Simulation summary

C10H18MnN2O8 [P2_1/c] by r²SCAN+rVV10 → heat capacity Cv at 50 K 101 J/(mol K), heat capacity Cv at 100 K 203 J/(mol K), heat capacity Cv at 200 K 316 J/(mol K), heat capacity Cv at 298 K 402 J/(mol K), heat capacity Cv at 600 K 604 J/(mol K), heat capacity Cv at 1000 K 753 J/(mol K)
Hf2N2S [Immm] by r²SCAN → heat capacity Cv at 50 K 22.5 J/(mol K), heat capacity Cv at 100 K 49.0 J/(mol K), heat capacity Cv at 200 K 80.5 J/(mol K), heat capacity Cv at 298 K 98.0 J/(mol K), heat capacity Cv at 600 K 116.0 J/(mol K), heat capacity Cv at 1000 K 121.5 J/(mol K)
BaNiNpS3 [Cmcm] by r²SCAN → heat capacity Cv at 50 K 46.2 J/(mol K), heat capacity Cv at 100 K 91.8 J/(mol K), heat capacity Cv at 200 K 129.0 J/(mol K), heat capacity Cv at 298 K 139.8 J/(mol K), heat capacity Cv at 600 K 147.0 J/(mol K), heat capacity Cv at 1000 K 148.8 J/(mol K)
MgW4O12 [P1] by r²SCAN+U → heat capacity Cv at 50 K 42 J/(mol K), heat capacity Cv at 100 K 122 J/(mol K), heat capacity Cv at 200 K 248 J/(mol K), heat capacity Cv at 298 K 314 J/(mol K), heat capacity Cv at 600 K 388 J/(mol K), heat capacity Cv at 1000 K 410 J/(mol K)
Bi6MnTe10 [R-3m] by r²SCAN+rVV10 → heat capacity Cv at 50 K 264 J/(mol K), heat capacity Cv at 100 K 371 J/(mol K), heat capacity Cv at 200 K 410 J/(mol K), heat capacity Cv at 298 K 418 J/(mol K), heat capacity Cv at 600 K 422 J/(mol K), heat capacity Cv at 1000 K 423 J/(mol K)
Li5ReO6 [C2/m] by r²SCAN → heat capacity Cv at 50 K 17 J/(mol K), heat capacity Cv at 100 K 65 J/(mol K), heat capacity Cv at 200 K 164 J/(mol K), heat capacity Cv at 298 K 220 J/(mol K), heat capacity Cv at 600 K 275 J/(mol K), heat capacity Cv at 1000 K 290 J/(mol K)
PdSnS [P213] by r²SCAN → heat capacity Cv at 50 K 19.2 J/(mol K), heat capacity Cv at 100 K 44.4 J/(mol K), heat capacity Cv at 200 K 64.2 J/(mol K), heat capacity Cv at 298 K 69.6 J/(mol K), heat capacity Cv at 600 K 73.5 J/(mol K), heat capacity Cv at 1000 K 74.4 J/(mol K)
SrNi2O4 [P2_1/m] by r²SCAN+U → heat capacity Cv at 50 K 16.1 J/(mol K), heat capacity Cv at 100 K 49.0 J/(mol K), heat capacity Cv at 200 K 104.3 J/(mol K), heat capacity Cv at 298 K 133.7 J/(mol K), heat capacity Cv at 600 K 162.4 J/(mol K), heat capacity Cv at 1000 K 170.1 J/(mol K)
alpha-PbO2 [Pbcn] by r²SCAN → heat capacity Cv at 50 K 14.1 J/(mol K), heat capacity Cv at 100 K 30.0 J/(mol K), heat capacity Cv at 200 K 50.4 J/(mol K), heat capacity Cv at 298 K 60.9 J/(mol K), heat capacity Cv at 600 K 70.8 J/(mol K), heat capacity Cv at 1000 K 73.2 J/(mol K); vs experimental value: heat capacity 14.87 cal/(mol K) (α (columbite))
C8H9F8N4NiSb [P4/nmm] by r²SCAN+rVV10 → heat capacity Cv at 50 K 87 J/(mol K), heat capacity Cv at 100 K 180 J/(mol K), heat capacity Cv at 200 K 294 J/(mol K), heat capacity Cv at 298 K 375 J/(mol K), heat capacity Cv at 600 K 549 J/(mol K), heat capacity Cv at 1000 K 648 J/(mol K)
Mn2(PO4)F [C2/c] by r²SCAN+U → heat capacity Cv at 50 K 25.6 J/(mol K), heat capacity Cv at 100 K 68.0 J/(mol K), heat capacity Cv at 200 K 117.6 J/(mol K), heat capacity Cv at 298 K 144.0 J/(mol K), heat capacity Cv at 600 K 178.4 J/(mol K), heat capacity Cv at 1000 K 191.2 J/(mol K)
ZrNbP [Pnma] by r²SCAN → heat capacity Cv at 50 K 9.6 J/(mol K), heat capacity Cv at 100 K 34.5 J/(mol K), heat capacity Cv at 200 K 59.1 J/(mol K), heat capacity Cv at 298 K 66.9 J/(mol K), heat capacity Cv at 600 K 72.6 J/(mol K), heat capacity Cv at 1000 K 74.1 J/(mol K)
CaZnTi2O6 [C2/c] by r²SCAN → heat capacity Cv at 50 K 28 J/(mol K), heat capacity Cv at 100 K 78 J/(mol K), heat capacity Cv at 200 K 150 J/(mol K), heat capacity Cv at 298 K 188 J/(mol K), heat capacity Cv at 600 K 230 J/(mol K), heat capacity Cv at 1000 K 242 J/(mol K)
Ba2Te3 [P-1] by r²SCAN+rVV10 → heat capacity Cv at 50 K 81.0 J/(mol K), heat capacity Cv at 100 K 110.5 J/(mol K), heat capacity Cv at 200 K 121.0 J/(mol K), heat capacity Cv at 298 K 123.0 J/(mol K), heat capacity Cv at 600 K 124.5 J/(mol K), heat capacity Cv at 1000 K 124.5 J/(mol K)
CuInF5 [C2/c] by r²SCAN → heat capacity Cv at 50 K 34.3 J/(mol K), heat capacity Cv at 100 K 79.1 J/(mol K), heat capacity Cv at 200 K 128.1 J/(mol K), heat capacity Cv at 298 K 149.1 J/(mol K), heat capacity Cv at 600 K 167.3 J/(mol K), heat capacity Cv at 1000 K 171.5 J/(mol K)
α-UO2(OH)2 by r²SCAN+rVV10 → heat capacity Cv at 50 K 19.6 J/(mol K), heat capacity Cv at 100 K 47.6 J/(mol K), heat capacity Cv at 200 K 84.7 J/(mol K), heat capacity Cv at 298 K 107.1 J/(mol K), heat capacity Cv at 600 K 139.3 J/(mol K), heat capacity Cv at 1000 K 153.3 J/(mol K); vs experimental value: heat capacity 113.96 J/(mol K) (α, orthorhombic, 298.15 K, adiabatic calorimetry)
ordered Cd0.75Zn0.25Te [I-42m] by r²SCAN+rVV10 → heat capacity Cv at 50 K 25.2 J/(mol K), heat capacity Cv at 100 K 39.8 J/(mol K), heat capacity Cv at 200 K 47.0 J/(mol K), heat capacity Cv at 298 K 48.6 J/(mol K), heat capacity Cv at 600 K 49.6 J/(mol K), heat capacity Cv at 1000 K 49.8 J/(mol K)
SrGeSeO6 [P312] by r²SCAN → heat capacity Cv at 50 K 21.6 J/(mol K), heat capacity Cv at 100 K 58.5 J/(mol K), heat capacity Cv at 200 K 119.7 J/(mol K), heat capacity Cv at 298 K 158.4 J/(mol K), heat capacity Cv at 600 K 203.4 J/(mol K), heat capacity Cv at 1000 K 216.0 J/(mol K)
Gd3RuO7 [Cmc2_1] by r²SCAN → heat capacity Cv at 50 K 43 J/(mol K), heat capacity Cv at 100 K 100 J/(mol K), heat capacity Cv at 200 K 180 J/(mol K), heat capacity Cv at 298 K 220 J/(mol K), heat capacity Cv at 600 K 257 J/(mol K), heat capacity Cv at 1000 K 268 J/(mol K)
LuTa3O9 [Pnma] by r²SCAN → heat capacity Cv at 50 K 39 J/(mol K), heat capacity Cv at 100 K 99 J/(mol K), heat capacity Cv at 200 K 190 J/(mol K), heat capacity Cv at 298 K 242 J/(mol K), heat capacity Cv at 600 K 298 J/(mol K), heat capacity Cv at 1000 K 313 J/(mol K)
Ba2CoNbO6 [I4/mmm] by r²SCAN+U → heat capacity Cv at 50 K 37 J/(mol K), heat capacity Cv at 100 K 97 J/(mol K), heat capacity Cv at 200 K 172 J/(mol K), heat capacity Cv at 298 K 205 J/(mol K), heat capacity Cv at 600 K 236 J/(mol K), heat capacity Cv at 1000 K 244 J/(mol K)
Co(VO)2(PO4)2 [P2_1/c] by r²SCAN+U → heat capacity Cv at 50 K 27 J/(mol K), heat capacity Cv at 100 K 92 J/(mol K), heat capacity Cv at 200 K 190 J/(mol K), heat capacity Cv at 298 K 248 J/(mol K), heat capacity Cv at 600 K 326 J/(mol K), heat capacity Cv at 1000 K 354 J/(mol K)
CsO3 [P21/c] by r²SCAN → heat capacity Cv at 50 K 44.0 J/(mol K), heat capacity Cv at 100 K 63.6 J/(mol K), heat capacity Cv at 200 K 74.4 J/(mol K), heat capacity Cv at 298 K 80.8 J/(mol K), heat capacity Cv at 600 K 92.0 J/(mol K), heat capacity Cv at 1000 K 96.4 J/(mol K)
Pb2(SO4)F2 [C2/c] by r²SCAN → heat capacity Cv at 50 K 62.1 J/(mol K), heat capacity Cv at 100 K 109.8 J/(mol K), heat capacity Cv at 200 K 151.2 J/(mol K), heat capacity Cv at 298 K 172.8 J/(mol K), heat capacity Cv at 600 K 204.3 J/(mol K), heat capacity Cv at 1000 K 216.0 J/(mol K)